First-principles data

- rhombohedral HgIn(01-12) on stannite-type Cu₂CdSnTe₄(103): r2SCAN+rVV10 minimum distance across the interface d_min 2.64 Å, interface dipole -0.70 eV
- cubic Ca(111) on C-type Lu₂Si₂O₇(110): r2SCAN+rVV10 minimum distance across the interface d_min 2.29 Å, interface dipole 0.569 eV
- hexagonal Cd(0001) on γ-Mg₂GeO₄(111): r2SCAN+rVV10 minimum distance across the interface d_min 2.24 Å, interface dipole -1.23 eV
- face-centered cubic Pt(111) on rhombohedral Al₂O₃(0001): r2SCAN+rVV10 minimum distance across the interface d_min 2.48 Å, interface dipole 1.56 eV
- cubic GaSb(100) on tetragonal AlInAs₂(001) [zincblende (100)], lattice match 4: r2SCAN+rVV10 closest atomic contact across the interface 2.47 Å
- I4/mmm TiGa3(001) on Fm-3m PbSe(100): r2SCAN+rVV10 minimum distance across the interface d_min 2.51 Å
- rhombohedral Al₆Ge₅(10-11) on hexagonal AgCoO₂(0001): r2SCAN+rVV10 minimum distance across the interface d_min 1.80 Å, interface dipole 0.834 eV
- tetragonal MoSi₂(001) on cubic ScNiBi(100): r2SCAN+rVV10 minimum distance across the interface d_min 2.15 Å, interface dipole 0.93 eV